Computed values

Formula	Symmetry	Functional	Remark	Result	experiment
tetragonal PuFeLiO6	P42nm	r2SCAN	-	hull distance 91 meV per atom; cohesive energy of the solid 4.93 eV atom⁻¹; crystallographic density D_x 6.49 g/cm3; E_form (SOC) -2.046 eV atom⁻¹	-
LaCrTeO6	P-31c	r2SCAN+U	-	hull distance 0.0 meV per atom; crystallographic density D_x 5.70 g/cm3; E_form (SOC) -2.398 eV atom⁻¹	-
orthorhombic UEr2O6	Immm	r2SCAN	4f levels left out	hull distance 0.0 meV per atom; crystallographic density D_x 10.14 g/cm3	-
triclinic Mg2CdO6S	P-1	r2SCAN	-	hull distance 44 meV per atom; cohesive energy of the solid 4.52 eV atom⁻¹; crystallographic density D_x 4.02 g/cm3	-
orthorhombic CuSr2TeS5	Cmc21	r2SCAN	-	hull distance 69 meV per atom; cohesive energy of the solid 3.83 eV atom⁻¹; crystallographic density D_x 4.16 g/cm3; E_form (SOC) -1.098 eV atom⁻¹	-
rhombohedral Fe2HfThH6	R-3m	r2SCAN	-	hull distance 58 meV per atom; cohesive energy of the solid 3.94 eV atom⁻¹; crystallographic density D_x 9.66 g/cm3; E_form (SOC) -0.378 eV atom⁻¹	-
triclinic C7H10I2N2OSe	P-1	r2SCAN+rVV10	-	hull distance 202 meV per atom; cohesive energy of the solid 4.34 eV atom⁻¹; crystallographic density D_x 2.59 g/cm3; E_form (SOC) -0.197 eV atom⁻¹	-
tetragonal Sn4GeS5	I4	r2SCAN	-	hull distance 113 meV per atom; cohesive energy of the solid 3.51 eV atom⁻¹; crystallographic density D_x 4.86 g/cm3; E_form (SOC) -0.330 eV atom⁻¹	-
monoclinic ReCl2F6	Pc	r2SCAN+rVV10	-	hull distance 25 meV per atom; cohesive energy of the solid 3.62 eV atom⁻¹; crystallographic density D_x 3.85 g/cm3; E_form (SOC) -1.851 eV atom⁻¹	-
orthorhombic Zn3HgO4	Pmn21	r2SCAN	-	hull distance 54 meV per atom; cohesive energy of the solid 3.30 eV atom⁻¹; crystallographic density D_x 7.33 g/cm3; E_form (SOC) -1.273 eV atom⁻¹	-
rhombohedral MoAg3O3F3	R3	r2SCAN	-	hull distance 0.0 meV per atom; cohesive energy of the solid 4.12 eV atom⁻¹; crystallographic density D_x 6.28 g/cm3	-
monoclinic BaCa(CO3)2 (barium calcium carbonate)	C2/c	r2SCAN	-	hull distance 10 meV per atom; cohesive energy of the solid 6.07 eV atom⁻¹; crystallographic density D_x 3.67 g/cm3	BaCa(CO3)2 (barytocalcite, P21/m): density 3.66 g/cm³ (measured specific gravity, natural mineral)